Simulation summary

r2SCAN predicts that SnNb6Sb (space group Amm2, orthorhombic) has a plasma frequency of 2.94 eV, a rms Fermi velocity of 3.34 ×10⁵ m/s, a resistivity times mean free path of 21.7 ×10⁻¹⁶ Ω m², a lowest plasma frequency of 2.37 eV, a highest plasma frequency of 3.50 eV and a resistivity times mean free path along best axis of 18.0 ×10⁻¹⁶ Ω m².
r2SCAN gives the (1 5 0) surface plane of Sc4Th (space group Cmmm, orthorhombic) a work function of 3.6 eV.
HSE06 predicts that Cu2SiS2Te (space group Imm2, orthorhombic) (at 16 GPa) has a computed smallest direct gap of 1.917 eV.
MS-B86bl gives ZnMg2S2Se (space group Cmc21, orthorhombic) (remark: doubtful: the cell isn't fully relaxed) a volume of 23 Å³/atom.
r2SCAN gives In2GeS4 (space group Pnma) a field gradient Vzz (Ge) of -6.80 ×10²¹ V/m², a field gradient's asymmetry (Ge) of 0.48, a quadrupole coupling size (Ge) of 32.2 MHz and a highest NQR line (Ge) of 5.27 MHz.
r2SCAN and r2SCAN+rVV10 gives InSbS (space group C2/m, monoclinic) an electronic permittivity of 8.23, an ionic permittivity of 2.89, a refractive index of 2.87, a birefringence of 0.499, a reflectance below the gap of 0.233 and an electronic polarisability of 14.9 Å³ per formula unit.
r2SCAN+SOC gives positive charge carriers (holes) in InCo2Nb2Sb (space group I-42d, tetragonal) (remark: The undoped crystal's own electrons and holes change the coefficient by 10 μV/K or more up to 10¹⁹ per cm³ at 900 K, and the second set's often at heavier doping and lower temperature too. Those values hang on the gap, and on giving electrons and holes the same relaxation time. HSE06 gives these bands a gap of 0.89 eV) a Seebeck coefficient at 300 K (doping 1e+18 per cm³) of 424 μV/K, a Seebeck coefficient at 300 K (doping 1e+19 per cm³) of 237 μV/K, a Seebeck coefficient at 300 K (doping 1e+20 per cm³) of 109 μV/K and a Seebeck coefficient at 300 K (doping 1e+21 per cm³) of 54 μV/K.
vdW-DF-cx predicts that Zn2ZrMg (space group P4/mmm, tetragonal) has a density of states within about 0.2 eV of the Fermi level of 0.522 states/eV per atom and a mean Fermi velocity of 5.066 10⁵ m/s.
r2SCAN+rVV10 predicts that a VN(100) contact to single-layer MoSSe (Se side down) has a unrelaxed work of separation of 0.583 J/m², a spacing of 3.00 Å, a work function of the contact of 3.77 eV and a change of vacuum level on adding the sheet of 1.05 eV.
r2SCAN gives Al5S8 (space group F-43m, cubic) an absorption of a small sphere in water (400 to 700 nm) of 0.71 μm²/μm³ and an absorption of a small sphere in water (700 to 1350 nm) of 10 μm²/μm³.
r2SCAN+U predicts that VAlCe2O6 (space group P21/c, monoclinic) has a formation energy of -3.5 eV/atom.
r2SCAN+rVV10 gives A15 W(100) deposited on Nb3Au(100) a work of separation of 6.57 J/m², a shortest distance across of 2.50 Å and a contact potential of 1.04 eV.
MACE-MPA-0 (machine-learned potential) predicts that Ir3Zn (space group P-6m2) has a shear modulus (Hill average) of 109.9 GPa, a Young's modulus (Hill average) of 293.1 GPa, an elastic constant C11 of 488.5 GPa, an elastic constant C12 of 208.6 GPa, an elastic constant C13 of 200.3 GPa and an elastic constant C33 of 446.5 GPa.
PBEsol predicts that CuNiY2C2 (space group I4/mmm, tetragonal) has a formation energy of -0.2 eV/atom.
r2SCAN gives Ga3PtLa2 (space group Pmm2, orthorhombic) a states at the Fermi level per eV per atom of its element (La 5d) of 1.02, a states at the Fermi level per eV per atom of its element (La 4f) of 0.11, a states at the Fermi level per eV per atom of its element (Pt 5d) of 0.34, a states at the Fermi level per eV per atom of its element (Ga 4s) of 0.026 and a states at the Fermi level per eV per atom of its element (Ga 4p) of 0.64.
r2SCAN+U gives Ag4MnCl7 (space group P1) an electrons per atom (filled shells, Ag 4d) of 9.8, a band centre from the Fermi level (filled shells, Ag 4d) of -2.38 eV, an electrons per atom (filled shells, Mn 3d) of 5.2, a band centre from the Fermi level (filled shells, Mn 3d) of -3.18 eV, an electrons per atom (filled shells, Cl 3p) of 5.6 and a band centre from the Fermi level (filled shells, Cl 3p) of -2.91 eV.
r2SCAN gives Tl3PbRu4O14 (space group R-3m) a computed band gap of 0.0 eV.
r2SCAN gives Mn4NiCuSe8 (space group F-43m, cubic) a mean Bader basin volume (Cu) of 14.7 Å³, a mean Bader basin volume (Ni) of 14.5 Å³, a mean Bader basin volume (Mn) of 10.9 Å³ and a mean Bader basin volume (Se) of 26.3 Å³.
HSE06 gives NH4V3O7 (space group P-1, triclinic) an electronic permittivity of 4.38, a refractive index of 2.09, a birefringence of 0.322, a reflectance below the gap of 0.125 and an electronic polarisability of 18.3 Å³ per formula unit.
r2SCAN+rVV10 gives melt-quenched amorphous Hf0.43Al0.32Ti0.25Ox (remark: a learned potential made the glass) a density of 6.484 g/cm³, a Young's modulus of 153.660 GPa, a mean coordination of the cations of 5.701, a mean bond length of 1.987 Å and a formation energy of -3.471 eV/atom.
r2SCAN+SOC gives positive charge carriers (holes) in Ir2Ba3H12 (space group P-3m1, trigonal) (remark: The holes are so heavy that they may hop rather than move in bands, which the calculation assumes) a Seebeck coefficient at 300 K (doping 1e+18 per cm³) of 770 μV/K, a Seebeck coefficient at 300 K (doping 1e+19 per cm³) of 572 μV/K, a Seebeck coefficient at 300 K (doping 1e+20 per cm³) of 374 μV/K and a Seebeck coefficient at 300 K (doping 1e+21 per cm³) of 186 μV/K.
r2SCAN predicts that GaPd4Ca2Ge3 (space group P-4m2, tetragonal) has a permittivity at 633 nm (ε1) of -14 and a permittivity at 633 nm (ε2) of 12.
r2SCAN gives SnGeP2O8 (space group C2/m, monoclinic) a nearest neighbours (P–O) of 1.51 Å, a nearest neighbours (Ge–O) of 1.83 Å and a nearest neighbours (Sn–O) of 2.52 Å.
r2SCAN gives MgIn5Ga2 (space group I4/mmm) an interband ε2 (3 eV) of 4.2 and an interband ε2 (5 eV) of 1.2.